[DFT (r2SCAN)] NO2SrTa (No. 9): mean Bader basin volume (Sr) = 16.0 Å³, mean Bader basin volume (Ta) = 9.4 Å³, mean Bader basin volume (O) = 13.1 Å³, mean Bader basin volume (N) = 14.2 Å³
[DFT (r2SCAN)] HfZnAl intermetallic (No. 74): elastic constant (C11) = 254 GPa, elastic constant (C12) = 70.7 GPa, elastic constant (C13) = 68.2 GPa, elastic constant (C22) = 246 GPa, elastic constant (C23) = 48.7 GPa, elastic constant (C33) = 259 GPa
[HSE06+D3(BJ)] PtTiNb2S8 (P3m1), neutral O interstitial, 36-atom cell, from the pure elements (remark: doubtful: it includes the strain energy of another functional's geometry): formation energy = -0.31 eV
[DFT (r2SCAN)] uranium copper phosphide (UCuP2) (No. 139): states at the Fermi level per eV per atom of its element (U 6d) = 0.25, states at the Fermi level per eV per atom of its element (U 5f) = 1.81, states at the Fermi level per eV per atom of its element (Cu 3d) = 0.044, states at the Fermi level per eV per atom of its element (P 3p) = 0.18
[r²SCAN+rVV10] AsIMgSr (No. 166): formation energy = -1.43 eV/atom
[DFT (r2SCAN)] ClHoO3Se (No. 62): shear modulus = 23.1 GPa, Young's modulus = 59.3 GPa, Poisson ratio = 0.28, density = 4.95 g/cm³, hydrostatic bulk modulus = 35.3 GPa, universal anisotropy index = 5.4
[DFT (r2SCAN)] LaRhGe2 (Immm): absorption of a small sphere in water (400 to 700 nm) = 14 μm²/μm³, absorption of a small sphere in water (700 to 1350 nm) = 6.4 μm²/μm³
[r²SCAN+U] thortveitite-type Cr2O7P2: electron mass (at 24° from the normal to the ab plane) = 1.5 m_e, electron mass (along b) = 2.1 m_e, electron mass (at 3° from [10−1]) = 28 m_e
[hybrid DFT (HSE06)] C17H8Br2F4O2 (No. 2): theoretical least direct gap = 2.48 eV, theoretical band gap with spin-orbit coupling = 2.47 eV
[hybrid DFT (HSE06)] barium tantalum vanadium oxide (BaTaV2O8) (No. 1): electronic permittivity = 3.85, refractive index = 1.96, birefringence = 0.102, reflectance below the gap = 0.106, electronic polarisability = 22.8 Å³ per formula unit
[DFT (r2SCAN)] cobalt nickel palladium nitride (CoNi2PdN) (No. 123): volume = 10.8 Å³/atom
[DFT (r2SCAN)] Pt2AuAl4 intermetallic (No. 12): theoretical band gap = 0.00 eV
[r²SCAN+rVV10] AsF5OTl2 (No. 107): theoretical least direct gap = 3.66 eV, theoretical band gap with spin-orbit coupling = 3.50 eV
[DFT (r2SCAN)] zinc vanadium oxide (Zn3V2O8) (No. 64): elastic constant (C44) = 60.1 GPa, elastic constant (C55) = 67.3 GPa, elastic constant (C66) = 37.9 GPa
[r²SCAN+rVV10 with HSE06 band edges] Im-3m Cs(110) on P4/nmm LaCuOSe(100) (remark: this method failed a lab check: a barrier's change between two metals on one substrate): electron barrier = 0.67 eV, hole barrier = 1.96 eV
[DFT (r2SCAN)] MgSc2Se4 spinel: static dielectric constant = 14.6
[r²SCAN+rVV10] Mn2PS6 (No. 162), T = 300 K: lattice thermal conductivity (a) = 49 W/(m K), lattice thermal conductivity (b) = 49 W/(m K), lattice thermal conductivity (c) = 2.4 W/(m K)
[r²SCAN+rVV10] calcium selenide (Ca6Se5) (No. 12): mean on site force constant (Ca) = 74 N/m, mean on site force constant (Se) = 86 N/m
[r²SCAN+rVV10] cadmium bismuth antimonide (CdBiSb) (No. 156): electrons per atom (filled shells, Cd 4d) = 10, band centre from the Fermi level (filled shells, Cd 4d) = -9.17 eV, electrons per atom (filled shells, Bi 6s) = 1.9, band centre from the Fermi level (filled shells, Bi 6s) = -11.16 eV, electrons per atom (filled shells, Bi 6p) = 3.3, band centre from the Fermi level (filled shells, Bi 6p) = -2.93 eV
[DFT (r2SCAN)] Ti4CSb2N (P-3m1): mean Bader charge (Ti) = 1.48 e, mean Bader charge (C) = -2.10 e, mean Bader charge (Sb) = -0.94 e, mean Bader charge (N) = -1.93 e
[r²SCAN+rVV10 shifted to the HSE06 gap] schmitterite (O5TeU) (No. 57): refractive index at long wavelengths = 2.06, electronic permittivity = 4.25, refractive index at 589 nm = 2.12, birefringence at long wavelengths = 0.066, birefringence at 589 nm = 0.089, Abbe number = 24 [experiment: O5TeU (schmitterite): refractive index 2.05 (single crystal, at 589 nm, middle principal value)]
[PET-OMAD-S+D3(BJ) (machine-learned potential)] indium gallium aluminum arsenide (InGa2Al3As6) (No. 156), biaxially strained by +4.5% in the (0001) plane (remark: without LO-TO splitting): highest zone-center phonon = 357 cm-1
[DFT (r2SCAN)] As2Ba5C (No. 1): density = 4.41 g/cm³, energy above competing phases = 21 meV/atom, cohesive energy = 3.80 eV/atom
[the Boltzmann equation for a metal (on r²SCAN's electron-phonon coupling, with PBEsol's spin-orbit correction)] strontium platinum zinc silicide (Sr2Pt3ZnSi4) (No. 115): mean free path of electrons at 300 K in r2SCAN, with any correction for spin-orbit coupling = 5.4 nm, phonon-limited resistivity at 300 K in r2SCAN, with any correction for spin-orbit coupling = 28.54 μΩ cm, resistivity at 300 K of a square wire 8 nm wide in r2SCAN, with any correction for spin-orbit coupling = 34.1 μΩ cm, Drude lifetime of the electrons at 300 K in r2SCAN, with any correction for spin-orbit coupling = 7.6 fs, ratio of the highest to the lowest resistivity by direction in r2SCAN, with any correction for spin-orbit coupling = 2.72, phonon-limited resistivity at 300 K along the best direction in r2SCAN, with any correction for spin-orbit coupling = 22.53 μΩ cm